First-principles data

Calculations on V2Rh5Ge (Pbam, no. 55) with DFT (r2SCAN) yield a number of 4p electrons per germanium atom in filled states of 2.9 and an occupied Ge 4p band center relative to the Fermi level of -4.68 eV.